[r2SCAN+U, harmonic] Sr2BiVO6 [Cmc21]: lowest optical phonon frequency at Γ from r2SCAN+U (negative if imaginary) = 66 cm⁻¹, highest Γ-point phonon frequency without LO-TO splitting (r2SCAN+U) = 849 cm⁻¹, r2SCAN+U frequency of the lowest cell-doubling zone-boundary phonon (imaginary modes listed as negative) = 30 cm⁻¹, lowest phonon frequency ω_min in r2SCAN+U (negative if imaginary, otherwise set to 0) = 0 cm⁻¹, upper limit of the r²SCAN+U phonon spectrum = 874 cm⁻¹, ⟨ωph⟩ (r2SCAN+U) = 318 cm⁻¹